Computed values

Q: What does DFT-r2SCAN give for w-InN?
A: The unit-cell volume is 62.36 Å³ and the number of atoms in the cell is 4.

Q: What does DFT-r2SCAN give for MgCaSi2O6 (space group P1, #1)?
A: The unit-cell volume is 362.4 Å³ and the number of atoms in the cell is 30.

Task: estimate the rev-vdW-DF2 result for 1T-TiS2.
Answer: unit-cell volume (3 atoms) 56.43 Å³

Q: What does r2SCAN+rVV10 give for AgFr2AsS4 (space group P-1, #2)?
A: The unit-cell volume is 490.6 Å³, the number of atoms in the cell is 16 and the volume per atom is 30.66 Å³.

Q: What does AM05 give for B2 TaRu (space group Pm-3m)?
A: The unit-cell volume is 30.80 Å³ and the number of atoms in the cell is 2.

Q: What does DFT-HSE06 give for IrTaSi (space group F-43m, #216)?
A: The unit-cell volume (Z = 4) is 205.4 Å³.

Task: estimate the r2SCAN+rVV10 result for C18H14BrN3O2S (space group P-1).
Answer: unit-cell volume 834.6 Å³ and number of formula units Z 2

Task: estimate the Stillinger-Weber (force field) result for ordered Cd0.2Zn0.8S (space group R3m, #160).
Answer: unit-cell volume (hexagonal axes) 621.7 Å³, number of atoms in the cell 30 and volume per atom 20.72 Å³

Q: What does DFT-r2SCAN give for CuHoGe (space group P6_3mc, #186)?
A: The unit-cell volume (6 atoms) is 110.5 Å³.

Q: What does DFT-HSE06 give for BiSbTe3 (space group P2_1/m, #11)?
A: The unit-cell volume (Z = 2) is 365.7 Å³.

Q: What does DFT-HSE06 give for monazite LaPO4?
A: The unit-cell volume is 308.4 Å³ and the number of formula units Z is 4.

Task: estimate the DFT (LDA) result for BiNaSTe (space group R3m, #160).
Answer: unit-cell volume (hexagonal axes, Z = 3) 321.9 Å³ and volume per atom 26.82 Å³